Computed values

CuZr₂ [I4/mmm] was studied in rev-vdW-DF2, where its net magnetic moment per formula unit equals 0.00 μB.

Within DFT-LDA, HgGdAsO [P4/nmm] (remark: another spin order may be lower) is found to have a net magnetic moment per formula unit of 7.0 μB.

chalcopyrite SnZnAs₂ was studied in r2SCAN meta-GGA, where its net magnetic moment per formula unit equals 0.00 μB.

Cs₂Se₃ [Cmc2₁] was studied in r2SCAN+rVV10, where its net magnetic moment per formula unit equals 0.00 μB.

Pd₅VSi [P4/mmm] was studied in DFT-LDA (remark: another spin order may be lower), where its net magnetic moment per formula unit equals 1.3 μB.

Within r2SCAN meta-GGA, Sc₈CS₄ [R-3m] is found to have a net magnetic moment per formula unit of 0.00 μB.

Within r2SCAN meta-GGA, Fe3Ni4Rh [Pmma] is found to have a net magnetic moment per formula unit of 12.50 μB.

Within r2SCAN meta-GGA, AlZn₄Na [P-6m2] is found to have a net magnetic moment per formula unit of 0.00 μB.

Within DFT (PBEsol), Zn₃Mn [Pm-3m] (remark: not the ground state) is found to have a net magnetic moment per formula unit of 2.38 μB.

In₁₁Cu₂Ni₄La₅ [Cmmm] was studied in r2SCAN meta-GGA, where its net magnetic moment per formula unit equals 0.00 μB.

Within r2SCAN meta-GGA, HfPt7Cu [P312] is found to have a net magnetic moment per formula unit of 0.00 μB.

Within r2SCAN meta-GGA, Pb8In15AlO40 [Cm] is found to have a net magnetic moment per formula unit of 0.00 μB.

Within r2SCAN+U, FeAlSi4O11 [P1] is found to have a net magnetic moment per formula unit of 0.00 μB.

Pb2MnO4 [P-421c] was studied in rev-vdW-DF2 (remark: in its own antiferromagnetic order), where its net magnetic moment per formula unit equals 0.00 μB.

Within r2SCAN+rVV10, YCsTe₄ [P4/nbm] is found to have a net magnetic moment per formula unit of 0.00 μB.

Within r2SCAN meta-GGA, Nb₂Se₂S [P2₁/m] (remark: the magnetic order is undecided) is found to have a net magnetic moment per formula unit of 0.09 μB.